Calculations on SbAsSe₃ (P2₁/m) with r2SCAN+rVV10 yield a unit cell volume (10 atoms) of 259.9 Å³.
With MACE-MPA-0 (machine-learned potential), we obtain for orthorhombic MnCoSi (Pnma) a unit cell volume (Z = 4) of 143.5 Å³ and a volume per atom of 11.96 Å³.
Calculations on Al₄AsSb₃ (I4̄2m) with PBEsol (remark: doubtful) yield a unit cell volume of 441.7 Å³, a number of formula units Z of 2 and a volume per atom of 27.60 Å³.
With PBE+U, we obtain for EuNi4C (P6/mmm) a unit cell volume of 153.1 Å³ and a number of atoms in the cell of 12.
With PET-OMat-S (machine-learned potential), we obtain for ScAu8Ga2 (C2/m) a unit cell volume (22 atoms) of 396.0 Å³.
With PW91, we obtain for CaCdO2 (P4/mmm) a unit cell volume (Z = 1) of 59.84 Å³.
With vdW-DF-cx, we obtain for bismuthinite (bismuth(III) sulfide) (Pnma) a unit cell volume (Z = 4) of 486.8 Å³.
Calculations on half-Heusler yttrium platinum antimonide with PBEsol yield a unit cell volume (12 atoms) of 278.4 Å³.